WSe3 (space group P4/nmm, no. 129)
functional: AM05
remark: doubtful: it relaxed to a cell whose proportions differ from the given one's by over 8%
cell volume V (8 atoms): 263.9 Å³

YInSc2N4 (space group Pmm2)
functional: GGA-PBE
cell volume V: 101.6 Å³
number of formula units Z: 1
volume per atom: 12.71 Å³

27R-SiC (space group R3m, no. 160)
functional: non-SCC DFTB (tight binding)
cell volume V (hexagonal axes): 569.4 Å³
number of formula units Z: 27

Ba5MgIr4O18 (space group P1, no. 1)
functional: r²SCAN
cell volume V (Z = 1): 420.8 Å³

Cs2AgZn2F7 (space group I4/mmm)
functional: r²SCAN
cell volume V (24 atoms): 386.4 Å³
volume per atom: 16.10 Å³

TiWGe2Si2 (space group C2, no. 5)
functional: PET-OMat-S (machine-learned potential)
cell volume V (12 atoms): 177.2 Å³

GaAlS3 (space group Cmc21, no. 36)
functional: r2SCAN+D3(BJ)
cell volume V: 387.6 Å³
number of formula units Z: 4
volume per atom: 19.38 Å³

Ni5Ru3Si12 (space group C222)
functional: r²SCAN
cell volume V: 525.7 Å³
number of formula units Z: 2
volume per atom: 13.14 Å³

ScMoN2 (space group P63/mmc)
functional: r²SCAN
cell volume V (Z = 2): 83.52 Å³

MgZnO2 (space group C2/m, no. 12)
functional: GGA-PBE
cell volume V: 158.2 Å³
number of formula units Z: 4

Ca3Mg (space group Cmcm, no. 63)
functional: PET-OMat-S (machine-learned potential)
cell volume V: 599.2 Å³
number of formula units Z: 4

InAl2GaAsBi3 (space group Pm)
functional: GGA-PBEsol
cell volume V (8 atoms): 246.4 Å³

Gd2S3-type Sc2O3
functional: SevenNet-0+D3(BJ) (machine-learned potential)
cell volume V (Z = 4): 203.5 Å³
volume per atom: 10.17 Å³

TaIrNi (space group Imm2, no. 44)
functional: HSE
cell volume V: 85.06 Å³
number of formula units Z: 2

Bi4O4TeSe (space group Cmmm, no. 65)
functional: r²SCAN
cell volume V (Z = 2): 391.5 Å³

Hf3Os (space group I-42m)
functional: r²SCAN
cell volume V: 644.5 Å³
number of formula units Z: 8
volume per atom: 20.14 Å³

SrIrO4 (space group C2/c, no. 15)
functional: GGA-PBEsol
cell volume V: 354.3 Å³
number of atoms in the cell: 24
volume per atom: 14.76 Å³

CoHf2N2 (space group I4/mmm)
functional: r²SCAN
cell volume V: 116.6 Å³
number of formula units Z: 2

Sc3PdAg2 (space group P4/mmm, no. 123)
functional: GGA-PBEsol
cell volume V (6 atoms): 112.1 Å³

Ta3VNb2N6 (space group P31m)
functional: PET-OMat-S (machine-learned potential)
cell volume V (Z = 1): 136.1 Å³
volume per atom: 11.34 Å³

TaNbSn2S4Se4 (space group P-1, no. 2)
functional: r2SCAN+D3(BJ)
cell volume V: 283.7 Å³
number of formula units Z: 1

TlWF7 (space group R3)
functional: r²SCAN
cell volume V (hexagonal axes): 454.1 Å³
number of atoms in the cell: 27

Rb2MnCl5Br (space group I4mm, no. 107)
functional: GGA-PBEsol
cell volume V: 483.6 Å³
number of formula units Z: 2

fluorite-type PtGa2
functional: PET-OMAD-S (machine-learned potential)
cell volume V: 207.4 Å³
number of atoms in the cell: 12
volume per atom: 17.28 Å³

Mg3HgSe2Te2 (space group Amm2, no. 38)
functional: GGA-PBEsol
cell volume V: 481.3 Å³
number of formula units Z: 2

Sr3Zr2HfO9 (space group P4/mmm, no. 123)
functional: GGA-PBE
cell volume V (15 atoms): 216.4 Å³

Ir2NiSi6 (space group I4/mmm, no. 139)
functional: r²SCAN
cell volume V: 261.1 Å³
number of atoms in the cell: 18

YZr2Ni3Al3 (space group Cm)
functional: PET-OMat-S (machine-learned potential)
cell volume V: 600.7 Å³
number of atoms in the cell: 36

Mn3Zn10 (space group Fmm2, no. 42)
functional: r²SCAN
cell volume V (Z = 8): 1481 Å³

CsCl-type LiAu
functional: r²SCAN
remark: doubtful
cell volume V (Z = 1): 29.19 Å³

ZnGa2S2TeSe (space group P1, no. 1)
functional: r²SCAN
cell volume V: 169.5 Å³
number of atoms in the cell: 7
volume per atom: 24.21 Å³

SrV2O6 (space group P-31m, no. 162)
functional: r²SCAN
cell volume V: 114.2 Å³
number of formula units Z: 1
volume per atom: 12.69 Å³